DFT results

hexagonal Gd2Fe2I in P6_3/mmc, hexagonal by r²SCAN -> ωp 2.52 eV, rms band velocity at the Fermi level 2.98 ×10⁵ m/s, product of electrical resistivity ρ and carrier mean free path λ 26.5 ×10⁻¹⁶ Ω m², minimum plasma frequency 1.05 eV, ωp,max 3.00 eV, product of bulk resistivity and mean free path (ρ0λ) along the optimal axis 19.3 ×10⁻¹⁶ Ω m²
trigonal TlCdAsBr6(11-20) surface in P312, trigonal, 13.9 Å thick film by LDA (remark: doubtful: it includes the strain energy of another functional's geometry) -> surface energy γ 0.27 J/m2
La8As4PS3 in R-3m by r2SCAN+rVV10 -> elastic constant C11 136 GPa, elastic constant C12 41.7 GPa, elastic constant C13 57.2 GPa, elastic constant C33 117 GPa, elastic constant C44 63.2 GPa, elastic constant C14 -22.3 GPa
rhombohedral Na2BaMnI6 in R3, rhombohedral by r2SCAN+U+rVV10 -> closest Mn–I contact distance 2.94 angstrom, closest Na–I contact distance 3.09 angstrom, closest Ba–I contact distance 3.37 angstrom
orthorhombic Mg5TiSn2 in C222, orthorhombic, lattice fixed to that of Mg5TiAl2 by MACE-MPA-0 (machine-learned potential) -> lowest q = 0 optical phonon frequency ν_opt (minus sign if imaginary) 68.27 cm-1
La3WN5 in I4/mcm by r2SCAN shifted to the HSE06 gap -> calculated blueshift of the absorption onset from the bandgap 0.69 eV, E_onset (direct absorption, α = 10/μm) 2.90 eV, α_direct at λ = 589 nm 0.19 per μm, ideal solar cell efficiency for a 0.5 μm thick absorber with direct absorption only 13.9 %
monoclinic LiTlZnSe2 in C2/m, monoclinic by r²SCAN -> cell length a 13.57 angstrom, b 4.160 angstrom, cell parameter along the c axis 10.59 angstrom
monoclinic Gd3Si2O6Cl5 in C2/m, monoclinic by r²SCAN -> elastic constant C11 133 GPa, elastic constant C12 22.3 GPa, elastic constant C13 50.4 GPa, elastic constant C22 97.5 GPa, elastic constant C23 7.6 GPa, elastic constant C33 114 GPa
trigonal Ag2Cu7 in P-31m, trigonal by EAM (force field) -> mean atomic volume 13.4 Å³/atom
trigonal TaSn3Te8 in P-3m1, trigonal by r2SCAN+D3(BJ) -> density of states within about 0.4 eV of the Fermi energy 0.453 states/eV per atom
Ba2TiOF6 in Cc by r²SCAN (remark: signs depend on the cell's orientation) -> piezoelectric strain coefficient d11 1.9 pC/N, piezoelectric strain coefficient d12 1.3 pC/N, piezoelectric strain coefficient d13 -4.5 pC/N, piezoelectric strain coefficient d15 7.6 pC/N, piezoelectric strain coefficient d24 -2.1 pC/N, piezoelectric strain coefficient d26 0.7 pC/N
tetragonal ScPt9Al2 in P4/mmm, tetragonal by r²SCAN -> mean imaginary dielectric constant ε₂ due to interband transitions at wavelengths of 800 to 2500 nm 32
ScVO4 in Cmcm, (001) surface, ending in half a plane of Sc over O by r²SCAN -> surface relaxation Δz of the outer Sc atoms (relative to the slab center, outward positive) -0.36 angstrom
cubic ZrTa3N4 in Pm-3m, cubic by r²SCAN -> B0 328 GPa
BeZnPb2As4 in I-42m by PET-OMAD-S (machine-learned potential) -> formation enthalpy 0.03 eV/atom
monoclinic Sr4CuAg3Zn2 in Cm, monoclinic, biaxial ε∥ = +1%, (001) plane by r2SCAN+D3(BJ) -> density of states within about 0.2 eV of the Fermi energy 0.478 states/eV per atom
orthorhombic Sc5InGa6 in Immm, orthorhombic by r²SCAN -> ωp 2.94 eV, rms band velocity at the Fermi level 3.89 ×10⁵ m/s, product of electrical resistivity ρ and carrier mean free path λ 23.7 ×10⁻¹⁶ Ω m², minimum plasma frequency 2.34 eV, ωp,max 3.37 eV, product of bulk resistivity and mean free path (ρ0λ) along the optimal axis 16.9 ×10⁻¹⁶ Ω m²
rhombohedral RaPbF6 in R-3, rhombohedral by r2SCAN shifted to the HSE06 gap -> RI (long-wavelength limit) 1.60, ε∞ 2.56, refractive index n (λ = 589 nm) 1.62, optical birefringence (λ → ∞) 0.041, birefringence Δn at 589 nm 0.043, Abbe number (νd) 51
tetragonal Mg8Au in I4/mmm, tetragonal by r²SCAN -> B0 47 GPa
tetragonal BiGaO3 in P4mm, tetragonal, n-type carriers by HSE06 with spin–orbit coupling -> Seebeck coefficient at 600 K and a carrier concentration of 1e+18 cm⁻³ -463 μV K⁻¹, Seebeck coefficient at 600 K and a carrier concentration of 1e+19 cm⁻³ -268 μV K⁻¹, Seebeck coefficient at 600 K and a carrier concentration of 1e+20 cm⁻³ -103 μV K⁻¹
tetragonal Ba2SeTe(110) surface in P4/mmm, tetragonal, 13.5 Å thick film by HISS+SOC -> calculated smallest direct gap 2.564 eV
Ba2GdPaO6 in Fm-3m by r²SCAN -> μ_Gd 6.83 Bohr magnetons
ZrNbZn4 in F-43m by r²SCAN -> ωp 2.52 eV, rms band velocity at the Fermi level 2.72 ×10⁵ m/s, product of electrical resistivity ρ and carrier mean free path λ 23.2 ×10⁻¹⁶ Ω m²
tetragonal ScPaV2O8 in I-4, tetragonal by r²SCAN -> Curie temperature TC 56 K, mean-field estimate of the ordering temperature 70 K, TCW 70 K, magnon bandwidth 53 meV, spin stiffness D 137 meV Å², exchange stiffness constant 0.81 pJ/m
ZnBeGeSiN4 in Pmn21 by HSE06 -> net spin moment 0.00 Bohr magnetons per atom
O in the Au matrix (T = 550 K) by r²SCAN -> ΔG_seg (bulk → GB) -0.515 eV, minimum segregation energy -0.708 eV, solute misfit volume 15.375 Å3
CaBe2P2 in P-3m1 by r²SCAN -> shear modulus G 65.5 GPa, Young modulus 156 GPa, Poisson coefficient 0.19, D_calc 2.49 g/cm^3, K 85.2 GPa, A^U 0.33
P42/mnm FeGa3(111) on R-3m KErTe2(0001) by r2SCAN+rVV10 -> separation work 0.65 J/m2, shortest interatomic distance across the interface 2.77 angstrom, interface dipole 3.00 eV
triclinic C8H7CoN3OS2 in P-1, triclinic by r2SCAN+rVV10 -> pressure derivative of the band gap -13.4 meV/GPa, calculated derivative of the band gap with respect to ln V 0.18 eV, calculated direct band gap deformation potential ∂Eg,dir/∂ln V 0.18 eV, d ln M/d ln V -0.03, K 13.6 GPa
tetragonal Hf4RhZn3 in P4/mmm, tetragonal by r²SCAN -> ωp 3.12 eV, rms band velocity at the Fermi level 4.17 ×10⁵ m/s, product of electrical resistivity ρ and carrier mean free path λ 21.9 ×10⁻¹⁶ Ω m², minimum plasma frequency 2.57 eV, ωp,max 3.37 eV, product of bulk resistivity and mean free path (ρ0λ) along the optimal axis 19.6 ×10⁻¹⁶ Ω m²
Fm-3m Th(100) on Fm-3m MgO(100) by r2SCAN+rVV10 with HSE06 band edges (remark: this method failed a lab check: a barrier's change between two metals on one substrate) -> electron barrier height 2.12 eV, hole barrier height 4.57 eV
monoclinic LaAlSe2 in Pm, monoclinic by r²SCAN -> square root of the per-axis mean-square displacement (MSD) of La at 0 K 0.035 angstrom, square root of the per-axis mean-square displacement (MSD) of Al at 0 K 0.057 angstrom, square root of the per-axis mean-square displacement (MSD) of Se at 0 K 0.043 angstrom